Calculated properties

According to DFT (r2SCAN), tetragonal Ni₆SnSe₂ (space group I4mm) has a cell volume (18 atoms) of 249.7 Å³.
According to DFT (r2SCAN), orthorhombic LiLaNi (space group Cmcm) has a unit-cell volume (Z = 4) of 275.8 Å³.
At the hybrid DFT (HSE06) level, TiMoPd (space group P4/nmm) shows a unit cell volume (Z = 2) of 92.15 Å³ and a volume per atom of 15.36 Å³.
According to DFT (r2SCAN), trigonal Mg₃Zn₃SeTe₅ (space group P3m1) has a volume of the conventional unit cell of 360.5 Å³ and a number of formula units Z of 1.
According to DFT (PBEsol), monoclinic Ga₄P₂AsSb (space group Cm) has a unit-cell volume of 363.6 Å³ and a number of formula units Z of 2.
According to HISS, orthorhombic Ca₂Co₄Si₂GeSb (space group Amm2) has a volume of the conventional unit cell of 316.6 Å³, a number of atoms in the cell of 20 and a volume per atom of 15.83 Å³.
At the DFT (r2SCAN) level, Zr3Rh2CuSn3 (space group Imm2) shows a unit-cell volume (18 atoms) of 373.3 Å³.
According to DFT (LDA), tetragonal ScTi₂InC (space group P4/mmm) has a unit cell volume (5 atoms) of 77.23 Å³ and a volume per atom of 15.45 Å³.
At the r2SCAN+rVV10 level, tetragonal CsLiS (space group P4/nmm) shows a unit cell volume (Z = 2) of 152.2 Å³.
According to PET-OMat-S (machine-learned potential), orthorhombic BaSrIr₂ (space group Pmc2₁) has a unit cell volume (8 atoms) of 240.8 Å³.
At the HSEsol level, Cs2GaH3 (space group P63mc) shows a volume of the conventional unit cell (Z = 2) of 299.4 Å³ and a volume per atom of 24.95 Å³.
According to DFT (PBEsol), monoclinic CoPt₃GeSi₃ (space group Pm) has a volume of the unit cell of 114.5 Å³ and a number of formula units Z of 1.
According to DFT (r2SCAN), tetragonal Mg₄RhAg₃ (space group P4/mmm) has a cell volume V of 137.0 Å³ and a number of formula units Z of 1.
According to PET-OMAD-S (machine-learned potential), tetragonal PbSnCdSe₃ (space group I4mm) has a volume of the unit cell (12 atoms) of 309.9 Å³.
According to DFT (PBEsol), monoclinic Pd₇Ni₃ (space group C2/m) has a cell volume V of 268.7 Å³ and a number of formula units Z of 2.
At the r2SCANh level, thortveitite-type Cd₂As₂O₇ shows a cell volume (Z = 2) of 300.5 Å³ and a volume per atom of 13.66 Å³.
According to DFT (r2SCAN), trigonal Pb₄CGe₃ (space group P3m1) has a conventional cell volume of 221.0 Å³ and a number of atoms in the cell of 8.
According to r2SCAN+rVV10, CoSe2 (space group R-3m) has a conventional cell volume (hexagonal axes, 9 atoms) of 171.9 Å³.
According to r2SCANh, cubic NiO₂ (space group Fd3̄m) has a volume of the unit cell of 472.8 Å³ and a number of atoms in the cell of 48.
At the PET-OMAD-S (machine-learned potential) level, In4AsPN2 (space group P-42m) shows a unit cell volume (8 atoms) of 164.9 Å³.
According to MACE-MPA-0 (machine-learned potential), tetragonal MgBeZn₂S₄ (space group I4̄2m) has a volume of the unit cell (Z = 2) of 307.0 Å³ and a volume per atom of 19.19 Å³.
At the DFT (LDA) level, IrMn (space group P4/mmm) shows a unit cell volume of 24.59 Å³ and a number of formula units Z of 1.
According to revPBE, BaFe2P2 (space group I4/mmm) has a cell volume V of 183.7 Å³ and a number of formula units Z of 2.
At the hybrid DFT (HSE06) level, Fe5Ge (space group P-3m1) shows a unit cell volume of 75.35 Å³, a number of formula units Z of 1 and a volume per atom of 12.56 Å³.